[r2SCAN+rVV10] Pm-3m NiAl(110) on P63/mmc MoS2(0001): shortest nearest-neighbor distance across the interface = 2.23 Å, interface dipole Δ = -0.08 eV
[r2SCAN+rVV10] Ia-3d Y3Al5O12(110) on R3m CsGeI3(11-20): shortest nearest-neighbor distance across the interface = 2.67 Å
[r2SCAN+rVV10] LiPd(101̄0)/Sb₂Se₃(100) interface: shortest nearest-neighbor distance across the interface = 2.43 Å
[r2SCAN+rVV10] Ir(100)/La₂Sn₂O₇(100) interface: shortest nearest-neighbor distance across the interface = 1.97 Å
[r2SCAN+rVV10] Ir₂P(111)/Be₂C(111) interface: shortest nearest-neighbor distance across the interface = 2.23 Å, interface dipole Δ = 1.69 eV
[r2SCAN+rVV10] V₂AlC(0001)/NdSF(001) interface: shortest nearest-neighbor distance across the interface = 2.34 Å, interface dipole Δ = 0.25 eV
[r2SCAN+rVV10] trigonal GeO₂(101̄1)/tetragonal HfO₂(100) interface: shortest nearest-neighbor distance across the interface = 1.75 Å, interface dipole Δ = 1.24 eV
[r2SCAN+rVV10] Au(100)/LaSF(001) interface, fit 2: shortest nearest-neighbor distance across the interface = 2.43 Å, interface dipole Δ = 0.465 eV
[r2SCAN+rVV10] I4/mcm Mo5Si3(110) on I23 Bi12GeO20(100): shortest nearest-neighbor distance across the interface = 1.70 Å, interface dipole Δ = 0.36 eV
[r2SCAN+rVV10] CuAl₂(110)/NbFeSb(110) interface: shortest nearest-neighbor distance across the interface = 2.34 Å, interface dipole Δ = 0.51 eV
[r2SCAN+rVV10] Ni(111)/Li₂O(111) interface: shortest nearest-neighbor distance across the interface = 2.57 Å, interface dipole Δ = 1.95 eV
[r2SCAN+rVV10] Pm-3m FeRh(100) on I4/mmm CaO2(001): shortest nearest-neighbor distance across the interface = 1.84 Å, interface dipole Δ = -1.64 eV
[r2SCAN+rVV10] Pt₂B(0001)/Cu₂HgGeS₄(110) interface: shortest nearest-neighbor distance across the interface = 2.28 Å, interface dipole Δ = -0.21 eV
[r2SCAN+rVV10] FeRh(100)/Ba₃P₄(100) interface: shortest nearest-neighbor distance across the interface = 2.33 Å, interface dipole Δ = 0.68 eV
[r2SCAN+rVV10] NiSi₂(111)/TiO₂(100) (P4₂/mnm) interface, fit 4: shortest nearest-neighbor distance across the interface = 1.67 Å, interface dipole Δ = -0.949 eV
[r2SCAN+rVV10] LaZn₅(101̄0)/NiSb(0001) interface: shortest nearest-neighbor distance across the interface = 2.37 Å, CPD = -0.340 eV